monoclinic CaZn₅Se₆ (space group No. 12) by DFT (r2SCAN) -> unit cell volume (24 atoms) 491.6 Å³, volume per atom 20.48 Å³
orthorhombic YZr₄N₆ (space group No. 63) by DFT (r2SCAN) -> unit cell volume 561.4 Å³, number of formula units Z 4
tetragonal Ba₃Zr₃In₂N₂ (space group No. 115) by PET-MAD-S 1.6 (machine-learned potential) -> unit cell volume 250.3 Å³, number of atoms in the cell 10
Ag2ZnSnTe2S2 (space group Fmm2) by r2SCAN+rVV10 -> unit cell volume (32 atoms) 857.0 Å³
Y6AlGaCN (space group F-43m) by DFT (PBEsol) -> unit cell volume 866.0 Å³, number of formula units Z 4
TlNO2 (space group P3121) by MACE-MPA-0 (machine-learned potential) -> unit cell volume (12 atoms) 215.7 Å³, volume per atom 17.98 Å³
monoclinic ordered SnS₀.₅Se₁.₅ (space group No. 6) by PET-OMAD-S+D3(BJ) (machine-learned potential) -> unit cell volume (6 atoms) 136.9 Å³, volume per atom 22.82 Å³
trigonal CaZnAsH (space group No. 156) by DFT (PBE) -> unit cell volume (Z = 1) 69.20 Å³
tetragonal LuNbOs₂ (space group No. 123) by DFT (r2SCAN) -> unit cell volume (4 atoms) 68.68 Å³
tetragonal U₂BiN₂ (space group No. 139) by DFT (r2SCAN) -> unit cell volume 194.1 Å³, number of formula units Z 2
hexagonal SrPt₅ (space group No. 191) by DFT (PBE) -> unit cell volume 114.5 Å³, number of atoms in the cell 6
hexagonal BaCdOTe (space group No. 186) by r2SCAN+rVV10 -> unit cell volume 222.6 Å³, number of atoms in the cell 8
rock-salt VC (space group No. 225) by PET-OMAD-S (machine-learned potential) -> unit cell volume 69.76 Å³, number of atoms in the cell 8, volume per atom 8.720 Å³
monoclinic Sn₂Si₄C₃Ge₃ (space group No. 8) by DFT (PBEsol) -> unit cell volume 406.7 Å³, number of formula units Z 2
hexagonal CdSe by r2SCAN+rVV10 -> unit cell volume (Z = 2) 113.7 Å³
monoclinic Sc₄AsTeSeS (space group No. 10) by PET-OMAD-S (machine-learned potential) -> unit cell volume (Z = 1) 161.3 Å³